Compound	System	Functional	Remark	Result
melt-quenched amorphous O60Ga40	Nb_Ga center	HSE06	this method missed its lab check; a learned potential made the glass	std. dev. over sites, vertical level vs. VBM, +1 → +2 0.38 eV; std. dev. over sites, vertical level vs. VBM, 0 → +1 0.71 eV
amorphous SiO2	As on Si's site	HSE06	this method missed its lab check; a learned potential made the glass; HSE06 spreads holes too much in silica	std. dev. over sites, vertical level vs. VBM, +1 → 0 0.22 eV; std. dev. over sites, vertical level vs. VBM, 0 → +1 0.18 eV; std. dev. over sites, vertical level vs. VBM, 0 → -1 0.21 eV; std. dev. over sites, vertical level vs. VBM, -1 → 0 0.56 eV
amorphous SrTiO3	Cl on O's site	HSE06	this method missed its lab check; a learned potential made the glass	std. dev. over sites, vertical level vs. VBM, 0 → +1 0.25 eV
melt-quenched amorphous Al50N50	Yb_Al center	HSE06	this method missed its lab check in oxides; a learned potential made the glass; often inside a band	std. dev. over sites, vertical level vs. VBM, 0 → -1 0.23 eV